Calculations on AlInCu$_{2}$Se$_{2}$S$_{2}$ in No. 5 with r2SCAN yield an elastic constant (C44) of 39.0 GPa, an elastic constant (C55) of 17.9 GPa, an elastic constant (C66) of 40.4 GPa, an elastic constant (C15) of 1.2 GPa, an elastic constant (C25) of 0.0 GPa and an elastic constant (C35) of -0.2 GPa.